{"formula": "SnPb5S2Se4", "sg": "C2/m", "xc": "LDA", "remark": "doubtful: it includes the strain energy of another functional's geometry", "alloy formation enthalpy from the Immm parent compounds Pb3SSe2 and Sn3SSe2 [meV/atom]": 2.363}